DFT results

monoclinic PbZnUO5 (space group C2/c); DFT-HSE06; computed VBM–CBM gap: 3.6 eV
orthorhombic SrTi2O5 (space group Cmmm); DFT-HSE06; computed VBM–CBM gap: 2.9 eV